Within Boltzmann equation in the hybrid HSE06, nickel(II) pyrovanadate (P21/c, No. 14) is found to have a κC/(κP + κC) at room temperature (phonon BTE, HSE06) of 7.21 % and a mean relative phonon linewidth at room temperature (BTE, HSE06) of 1.64 %.

Within r²SCAN, scheelite-type yttrium orthoarsenate is found to have a ΔHf of -2.61 eV atom⁻¹.

La3Ru2Ga2 (P21/m) was studied in r²SCAN, where its avg. Bader vol. (La) equals 23.9 Å3, its avg. Bader vol. (Ru) equals 23.7 Å3 and its avg. Bader vol. (Ga) equals 22.7 Å3.

Within r2SCAN+rVV10, SeF4 (P212121) is found to have a shear modulus G of 3.8 GPa, a modulus of elasticity of 10.5 GPa, a Poisson's ratio ν of 0.37, a calculated density of 3.54 g cm⁻³, a hydrostatic bulk modulus of 12.4 GPa and a universal elastic anisotropy (AU) of 3.4.

Within r²SCAN, FeRh2Pd (P4/mmm) is found to have a net spin moment of 0.00 μB per atom.

Ca2PdSn3 (Cm, No. 8) was studied in r²SCAN, where its electric field gradient Vzz at Pd equals -2.04 ×10²¹ V/m², its asymmetry parameter of the electric field gradient at Pd equals 0.29, its magnitude of CQ(Pd) equals 32.5 MHz and its highest NQR transition frequency for Pd equals 9.61 MHz.

Within r2SCAN+rVV10 and r2SCAN, tetradymite-type Bi2Te2Se (R-3m, No. 166) is found to have an electron polaron coupling constant α of 0.311, a polaron binding energy for electrons of 5.1 meV, an electron polaron mass of 0.12 m₀, an αh of 0.409, a hole-polaron binding energy Eb of 6.7 meV and a hole polaron effective mass of 0.21 m₀.

Within r²SCAN, FeNi2Rh9 (P4/mmm) is found to have a theoretical VBM–CBM gap of 0.00 eV.

Within r2SCAN+rVV10, C18H12N2O4Zn (P-1) is found to have a nearest-neighbour H–C distance of 1.08 Å, a nearest-neighbour C–O distance of 1.25 Å, a nearest-neighbour N–C distance of 1.34 Å, a minimum C–C interatomic distance of 1.38 Å and a nearest-neighbour Zn–O distance of 2.04 Å.

Within r²SCAN, Mg2TiRh5B2 (P4/mbm, No. 127) is found to have a C11 of 309 GPa, a C12 of 153 GPa, a C13 of 121 GPa, a C33 of 405 GPa, a C44 of 90.4 GPa and a C66 of 94.5 GPa.

Within r2SCAN+rVV10, α-Pt2Si (112)/cubic TaN (100), fit 2 is found to have a separation work of 2.53 J/m2, a shortest film–substrate distance of 2.52 Å and a contact potential difference Φ(Pt2Si) − Φ(TaN) of 2.18 eV.

Within r2SCAN+rVV10, Sr4CaSe5 (I4/mmm, No. 139) is found to have a distance to the convex hull of 13 meV/atom, a cohesive energy of the solid of 4.71 eV atom⁻¹ and a calculated density of 4.42 g cm⁻³.

Within rev-vdW-DF2, Hf4MoSe8Te2 (P3m1) is found to have an electronic density of states near the Fermi level (within about 0.4 eV) of 0.359 states/eV per atom.

Within r²SCAN, CsK2TaO4 (I-42m, No. 121) is found to have a distance to the convex hull of 6 meV/atom, a cohesive energy of the solid of 5.16 eV atom⁻¹, a calculated density of 4.39 g cm⁻³ and a formation energy with SOC of -2.443 eV atom⁻¹.

K4Ag3F10 (I4/mmm) was studied in r²SCAN, where its saturation magnetisation μ_0M_s equals 0.028 T and its spin polarisation at the Fermi level equals -9 %.

CoSi4 (I4/mmm) was studied in r²SCAN, where its avg. Bader vol. (Co) equals 12.5 Å3 and its avg. Bader vol. (Si) equals 14.3 Å3.